AuIn (P3m1) / GGA-PBE / volume of the unit cell (Z = 6): 278.1 Å³
tetragonal TaNb2W3 (P4/mmm) / GGA-PBEsol / volume of the unit cell (6 atoms): 98.94 Å³
trigonal AlGa2N3 (P3m1) / r²SCAN / volume of the unit cell (6 atoms): 66.54 Å³ / volume per atom: 11.09 Å³
tetragonal HfSiO4 (I-4m2) / r²SCAN / volume of the unit cell: 134.9 Å³ / number of formula units Z: 2
cubic Cs2TlMnBr6 (Fm-3m) / r²SCAN+U+rVV10 / volume of the unit cell: 1374 Å³ / number of atoms in the cell: 40 / volume per atom: 34.35 Å³
tetragonal ScCoNiB2 (I-4m2) / TM / volume of the unit cell (Z = 2): 99.54 Å³ / volume per atom: 9.954 Å³
triclinic GdZr7O15F (P1) / r²SCAN / volume of the unit cell (24 atoms): 281.5 Å³
tetragonal Ta7Ir (I4/mmm) / HSE / volume of the unit cell (16 atoms): 277.3 Å³ / volume per atom: 17.33 Å³
Li2Al2SeS3 (C2) / GGA-PBEsol / volume of the unit cell (16 atoms): 325.5 Å³ / volume per atom: 20.34 Å³
monoclinic Cu2Ge2Se3Te (Pm) / rev-vdW-DF2 / volume of the unit cell (8 atoms): 162.9 Å³
beta-HgS (F-43m) / Stillinger-Weber (force field) / volume of the unit cell (Z = 4): 201.0 Å³
L10 NiCu / r²SCAN / volume of the unit cell (2 atoms): 21.78 Å³
Ba7Pd5 (C2/m) / r²SCAN / volume of the unit cell (Z = 2): 884.2 Å³
rhombohedral Ti3SeS5 (R3) / HSE06+D3(BJ) / volume of the unit cell (hexagonal axes): 494.4 Å³ / number of formula units Z: 3 / volume per atom: 18.31 Å³
trigonal Cu5S4 (P3m1) / r²SCAN / volume of the unit cell: 147.7 Å³ / number of atoms in the cell: 9
monoclinic Ba6Ge2NH (P21/c) / r²SCAN+rVV10 / volume of the unit cell (20 atoms): 641.4 Å³ / volume per atom: 32.07 Å³